Simulation summary

| Formula | Symmetry | System | Functional | Result |
|---|---|---|---|---|
| Sr3Ca3Au2ZnHg | Amm2 | +2.4% biaxial strain in the (001) plane | DFT (LDA) | calculated band gap 0.0 eV |
| SrCaPd<sub>10</sub>H | Cmmm, No. 65 | - | r2SCAN+rVV10 | energy of formation -0.3 eV per atom |